When YMgSn2 [P4/mmm] is calculated with DFT (r2SCAN), the mean net atomic charge of Y from Bader analysis is 1.46 e, the mean net atomic charge of Mg from Bader analysis is 1.38 e and the mean net atomic charge of Sn from Bader analysis is -1.42 e.

When K2CaPbO4 [P2/m] is calculated with SevenNet-l3i5 (machine-learned potential), the cell volume per atom is 16.4 Å^3/atom.